First-principles data

Crystal & Symmetry & Theory & Remark & Result \\
\hline
TlErTe2 & R-3m & HISS & not the ground state; doubtful: the run may have ended in a false, metastable or unconverged electronic or spin state & volume of the unit cell (hexagonal axes, Z = 3) 410.7 Å³ \\
Cu4NiO5 & C2/c & r2SCAN+U & - & volume of the unit cell (40 atoms) 396.4 Å³ \\